DFT results

Na3ReO5 (P3121) by hybrid DFT (HSE06) -> calculated band-gap energy 4.01 eV
rhombohedral Bi3AsTe6 (No. 160) by GW (G₀W₀@r²SCAN) -> calculated band-gap energy 0.67 eV